Computed values

CuSc₂Si₂ (P4/mbm, no. 127), (211) slab by r2SCAN → WF 3.9 eV
CoFeHf₄ (I422, no. 97), (211) slab, Fe termination above Hf by r2SCAN → WF 3.9 eV